| formula | space group | case | method | vL [km s⁻¹] |
|---|---|---|---|---|
| ScLiTe2 | R-3m, No. 166 | temperature: 600, bands: hse06, carriers: electrons, doping: 19 | derived from strained cells' stresses (r2SCAN+rVV10) | 3.9 |